Calculated properties

1. V3TiS2Se4Te2 (space group P3m1, #156): PBEsol+DMFT γ 48.28 mJ/(mol K²)
2. SnCa7Ge16O40 (space group C2, #5): r2SCAN, harmonic upper edge divided by lower edge of the lowest-frequency gap in the r2SCAN phonon spectrum (set to 1 without a gap) 1.06, phonon zero-point energy computed with the r2SCAN functional 73.8 meV per atom, r2SCAN vibrational entropy at 298 K 1107 J/(mol K)
3. Mn5CrTa6 (space group Cmmm, #65): DFT (r2SCAN) energy above hull (E_hull) 18 meV per atom, cohesive energy (E_coh) 5.71 eV/atom, density of states at the Fermi level 0.48 per eV per atom, bare Sommerfeld coefficient 13.6 mJ/(mol K²), theoretical density 13.77 g/cc, formation energy per atom including spin-orbit coupling -0.103 eV/atom
4. Pt2WCr (space group C2/m, #12): PBEsol+DMFT γ 36.084 mJ/(mol K²)
5. IrNi (space group Pm-3m): PBEsol+DMFT γ 5.590 mJ/(mol K²)
6. W4NbS9Te (space group R3m, #160): PBEsol+DMFT γ 7.09 mJ/(mol K²)
7. RbAmSe2 (space group R-3m): r2SCAN+rVV10 energy above hull (E_hull) 0.0 meV per atom, cohesive energy (E_coh) 3.98 eV/atom, density of states at the Fermi level 0.64 per eV per atom, bare Sommerfeld coefficient 6.04 mJ/(mol K²), theoretical density 6.38 g/cc, formation energy per atom including spin-orbit coupling -1.794 eV/atom
8. ZnNi2Ta (space group P4/mmm, #123): DFT (r2SCAN) energy above hull (E_hull) 53 meV per atom, cohesive energy (E_coh) 4.91 eV/atom, density of states at the Fermi level 0.55 per eV per atom, bare Sommerfeld coefficient 5.20 mJ/(mol K²), theoretical density 11.79 g/cc, formation energy per atom including spin-orbit coupling -0.227 eV/atom